With r2SCAN, we obtain for Mg2Tl [P-62m] a ρ(300 K) of 22.0 uOhm cm.

Calculations on W2Ru5Al [Amm2] with r2SCAN yield a ρ(300 K) of 52.2 uOhm cm.